Calculated properties

A substitutional C impurity at the O site (C_O) in Cd₂B₂O₅ (#2) (2i, frac. coords. 0.27 0.7 0.06, growth conditions minimizing the defect's E_form) was studied in r²SCAN with HSE06 band edges, where its formation energy with the Fermi level at midgap equals 5.05 eV.
BaMnF₄ (#36) was studied in PBE+D3 (remark: in its own antiferromagnetic order), where its magnetic moment per atom equals 0.00 μB per atom.
Within rVV10, InGaTe2I2 (P1) is found to have a volume per atom of 37.6 Å3/atom.
Within DFT (r2SCAN), YNiAl₅ (#123) is found to have a volume per atom of 17.2 Å3/atom.
Sr2PaVS6 (P21/c) was studied in DFT (r2SCAN), where its formation energy equals -1.92 eV atom⁻¹.
La2PtAg (P4/mmm) (on the lattice of Y2PtAg) was studied in HISS, where its electronic DOS in a window of about ±0.2 eV centered on the Fermi energy equals 0.799 states/eV per atom and its average Fermi velocity equals 5.599 10⁵ m/s.
Within RPA+ on r²SCAN's orbitals, V_Ti-mediated Ta_Ti diffusion in rutile TiO₂ (charge state -3) (remark: this method missed its lab check) is found to have a migration energy along the [0 0 1] direction of 2.18 eV.
Sr₂SeBr₂ (#166) was studied in r²SCAN+rVV10, where its E above hull equals 41 meV/atom, its cohesive energy of the solid equals 4.28 eV atom⁻¹ and its crystal density equals 4.05 g/cc.